Calculated properties

IrRhPt4Al6 [I4/mmm]; BEEF-vdW; cell volume V: 351.1 Å³; number of formula units Z: 2
Ga2AlN3 [C2221]; PET-OMat-S (machine-learned potential); cell volume: 272.9 Å³; number of formula units Z: 4; volume per atom: 11.37 Å³
Zr3VC3N [R3m]; r2SCAN+D3(BJ); unit cell volume (hexagonal axes, Z = 3): 279.4 Å³
InAs [P-6m2]; GGA-PBEsol; volume of the conventional unit cell: 43.61 Å³; number of formula units Z: 1